Computed values

Within LDA, Sc₂SbSe in C2/m, monoclinic is found to have a unit cell volume of 170.9 Å³ and a number of atoms in the cell of 8. ZnBeSe₂ in Cm, monoclinic was studied in PBEsol, where its unit cell volume equals 311.1 Å³, its number of formula units Z equals 4 and its volume per atom equals 19.45 Å³. TcSc₈Si₇O₂₈ in Cm, monoclinic was studied in r2SCAN0, where its unit cell volume (Z = 2) equals 1017 Å³. ZrPtSSe3 in P3m1 was studied in rVV10, where its unit cell volume equals 141.3 Å³ and its number of formula units Z equals 1. Within PET-OMAD-S+D3(BJ) (machine-learned potential), germanium(IV) fluoride in C2/c, monoclinic is found to have a unit cell volume of 300.0 Å³ and a number of formula units Z of 4. Within r²SCAN, BiTiS₂ in P-6m2, hexagonal is found to have a unit cell volume of 87.78 Å³ and a number of formula units Z of 1. Within r²SCAN, ZnLi₂SiS₄ in Pmn2₁, orthorhombic is found to have a unit cell volume (16 atoms) of 308.7 Å³. Within r2SCAN+SOC, NbTa₄N₅ in P-6m2, hexagonal is found to have a unit cell volume of 107.8 Å³ and a number of atoms in the cell of 10. Within GFN1-xTB (tight binding), 2H-SiGe is found to have a unit cell volume of 92.61 Å³ and a number of formula units Z of 2. Within r²SCAN, Ti5Be3 in P4/mmm is found to have a unit cell volume of 111.3 Å³ and a number of atoms in the cell of 8. BiV3O6 in Pna21 was studied in r2SCAN+U+rVV10, where its unit cell volume equals 469.6 Å³ and its number of atoms in the cell equals 40. Within HSE06, Zn₃BeSe₄ in I-42m, tetragonal is found to have a unit cell volume of 342.9 Å³, a number of formula units Z of 2 and a volume per atom of 21.43 Å³. C₁₈H₁₉NO in P-1, triclinic was studied in r2SCAN+rVV10, where its unit cell volume equals 717.6 Å³, its number of atoms in the cell equals 78 and its volume per atom equals 9.200 Å³. Within r2SCAN+U, V₂TiScO₆ in R3, rhombohedral is found to have a unit cell volume (hexagonal axes, Z = 3) of 320.1 Å³. Within r²SCAN, Na2Pt3In in R-3m is found to have a unit cell volume (hexagonal axes) of 341.1 Å³, a number of atoms in the cell of 18 and a volume per atom of 18.95 Å³. Within r²SCAN, HgCaCl₂ in R-3m, rhombohedral is found to have a unit cell volume (hexagonal axes, 12 atoms) of 395.0 Å³. Within PBE, Heusler Zn₂AuCu in Fm-3m, cubic is found to have a unit cell volume of 235.4 Å³ and a number of formula units Z of 4. Within HSE06, SnAg₂Rb₂Se₄ in C222, orthorhombic is found to have a unit cell volume of 589.4 Å³ and a number of atoms in the cell of 18. SbNbO₄ in Cmmm, orthorhombic was studied in LDA, where its unit cell volume equals 155.8 Å³ and its number of atoms in the cell equals 12. Within PBEsol, EuPd3B in Pm-3m is found to have a unit cell volume (5 atoms) of 79.20 Å³. Hf₈C₅ in R-3m, rhombohedral was studied in r²SCAN, where its unit cell volume (hexagonal axes, 39 atoms) equals 593.6 Å³. Within HSE06, CdSnAg₂Cl₆ in R3, rhombohedral is found to have a unit cell volume (hexagonal axes, Z = 3) of 786.1 Å³. Within r2SCAN+U, CrPtSbO₆ in P4₂nm, tetragonal is found to have a unit cell volume of 195.1 Å³ and a number of atoms in the cell of 18. Ni₄GeSi in Pmn2₁, orthorhombic was studied in r²SCAN, where its unit cell volume equals 133.4 Å³, its number of formula units Z equals 2 and its volume per atom equals 11.12 Å³. Within PBEsol, PbFCl-type BaFBr is found to have a unit cell volume (6 atoms) of 146.5 Å³. Within r²SCAN, In₄YSr in I-4m2, tetragonal is found to have a unit cell volume (12 atoms) of 355.1 Å³. WSnO₅ in Pmc2₁, orthorhombic was studied in PBEsol, where its unit cell volume (14 atoms) equals 184.5 Å³. SnGeSSe in Pm was studied in LDA, where its unit cell volume equals 179.5 Å³ and its number of atoms in the cell equals 8. layered lithium vanadium disulfide was studied in SevenNet-l3i5 (machine-learned potential), where its unit cell volume (4 atoms) equals 60.90 Å³ and its volume per atom equals 15.22 Å³. Within PBEsol, IrMgKCl₆ in P312, trigonal is found to have a unit cell volume of 236.5 Å³, a number of atoms in the cell of 9 and a volume per atom of 26.27 Å³. Within r2SCAN+rVV10, Ba2HgAs2 in Cmc21 is found to have a unit cell volume of 644.0 Å³ and a number of formula units Z of 4. Within TM, AlInTaHf in P4mm, tetragonal is found to have a unit cell volume of 74.29 Å³, a number of atoms in the cell of 4 and a volume per atom of 18.57 Å³.